We ran GGA-PBEsol on Ti₂Pd₂GeSi (Pmc2₁) and found that its cell volume is 177.7 Å³, its number of atoms in the cell is 12 and its volume per atom is 14.81 Å³.
When NbW (Cmmm) is calculated with GGA-PBEsol, the cell volume (4 atoms) is 65.67 Å³.
We ran GGA-PBEsol on IrZn₂ (Cmcm) and found that its cell volume (12 atoms) is 161.6 Å³.
We ran r2SCAN+rVV10 on C₁₄H₁₅N₃OS₂ (P1̄) and found that its cell volume (Z = 2) is 667.8 Å³.
We ran GGA-PBE on ThGeH (P6̄m2) and found that its cell volume is 58.59 Å³ and its number of formula units Z is 1.
We ran r2SCAN+rVV10 on K₂NaSb (F4̄3m) and found that its cell volume (Z = 4) is 517.4 Å³.
When antiperovskite Ca₃GeN is calculated with r²SCAN, the cell volume is 110.5 Å³, the number of formula units Z is 1 and the volume per atom is 22.09 Å³.
When potassium hexafluorophosphate (Fm3̄m) is calculated with PET-MAD-S 1.6 (machine-learned potential), the cell volume is 607.3 Å³ and the number of atoms in the cell is 32.
When KBaP (P6₃/mmc) is calculated with r2SCAN+rVV10, the cell volume is 185.0 Å³ and the number of formula units Z is 2.
When CeNi₃ (R3̄m) is calculated with r²SCAN, the cell volume (hexagonal axes, 36 atoms) is 509.8 Å³ and the volume per atom is 14.16 Å³.
We ran MACE-MPA-0 (machine-learned potential) on Pb₂SnNbO₆ (P4/mmm) and found that its cell volume is 140.1 Å³ and its number of formula units Z is 1.
We ran r²SCAN on K₆Ir₂O₉ (Cm) and found that its cell volume (34 atoms) is 602.5 Å³.